First-principles data

r²SCAN+U predicts that NiPd2F8 [C2/m] has a theoretical E$_{g}$^dir of 1.22 eV.
HSE predicts that Gd2H2I3Cl [P3m1] has a theoretical E$_{g}$^dir of 4.14 eV and a theoretical E$_{g}$^SOC of 3.65 eV.